First-principles data

Tl2TeI4Cl2 (space group C2/m) / r2SCAN+rVV10 / VB1–VB2 splitting: 0.36 eV
Bi4HgS7 (space group Cm) / r2SCAN+rVV10 / VB1–VB2 splitting: 0.33 eV
monoclinic KAc2NbO6 (space group C2/m) / r²SCAN / VB1–VB2 splitting: 0.01 eV
triclinic C6H10N20O6 (space group P-1) / r2SCAN+rVV10 / VB1–VB2 splitting: 0.29 eV
monoclinic K6Cl5F (space group C2/m) / r2SCAN+rVV10 / VB1–VB2 splitting: 0.00 eV
monoclinic KAgZnBr4 (space group P2_1/m) / r2SCAN+rVV10 / VB1–VB2 splitting: 0.22 eV
trigonal K2Cd2Si2O7 (space group P-31m) / r²SCAN / VB1–VB2 splitting: 0.28 eV
Na6SrI8 (space group Fm-3m) / r2SCAN+rVV10 / VB1–VB2 splitting: 0.00 eV